compound	symmetry	system	method	longest Ge bond length in the first coordination shell [Å]	lattice strain perpendicular to the (001) planes [%]
orthorhombic ZnGeN₂	#33	(001) biaxial strain, ε = +0.75%	r2SCAN meta-GGA	1.873	-0.365